DFT results

Fe3B4 (No. 71)
functional: DFT (r2SCAN)
elastic constant C44: 194 GPa
elastic constant C55: 157 GPa
elastic constant C66: 181 GPa

Y2Sb (No. 129)
functional: r2SCAN+rVV10
elastic constant C11: 105 GPa
elastic constant C12: 47.1 GPa
elastic constant C13: 35.4 GPa
elastic constant C33: 156 GPa
elastic constant C44: 38.4 GPa
elastic constant C66: 49.9 GPa

HoMoO4Br (P-1)
functional: DFT (r2SCAN)
elastic constant C44: 14.1 GPa
elastic constant C55: 29.0 GPa
elastic constant C66: 16.7 GPa
elastic constant C14: -4.7 GPa
elastic constant C15: 7.3 GPa
elastic constant C16: 8.0 GPa

Ba6Sn2NF (No. 225)
functional: r2SCAN+rVV10
elastic constant C11: 73.4 GPa
elastic constant C12: 18.3 GPa
elastic constant C44: 24.9 GPa

AuSnAs2 (No. 12)
functional: DFT (r2SCAN)
elastic constant C46: -5.4 GPa

rock-salt MnN (Fm-3m)
functional: DFT (r2SCAN)
elastic constant C11: 360 GPa
elastic constant C12: 126 GPa
elastic constant C44: 140 GPa

Ni(UO2)2(AsO4)2·12H2O (No. 2)
functional: r2SCAN+U+rVV10
elastic constant C45: 0.2 GPa
elastic constant C46: 0.4 GPa
elastic constant C56: -1.3 GPa

Bi3AsTe6 (No. 160)
functional: r2SCAN+rVV10 and r2SCAN
elastic constant C11: 74.4 GPa
elastic constant C12: 19.6 GPa
elastic constant C13: 18.8 GPa
elastic constant C33: 31.7 GPa
elastic constant C44: 20.0 GPa
elastic constant C14: 10.4 GPa

Ca3Cu4Si4 (No. 71)
functional: DFT (r2SCAN)
elastic constant C44: 44.1 GPa
elastic constant C55: 56.5 GPa
elastic constant C66: 62.5 GPa

NaInTe2 (No. 140)
functional: r2SCAN+rVV10
remark: elastically unstable
elastic constant C11: 26.8 GPa
elastic constant C12: 30.0 GPa
elastic constant C13: 10.2 GPa
elastic constant C33: 73.1 GPa
elastic constant C44: 10.2 GPa
elastic constant C66: 13.5 GPa

Mn3Si3O10 (No. 15)
functional: r2SCAN+U
elastic constant C44: 58.9 GPa
elastic constant C55: 62.6 GPa
elastic constant C66: 58.8 GPa
elastic constant C15: -52.3 GPa
elastic constant C25: -11.2 GPa
elastic constant C35: -43.1 GPa

Y2Ag7Al3 (P2/m)
functional: DFT (r2SCAN)
elastic constant C46: 0.1 GPa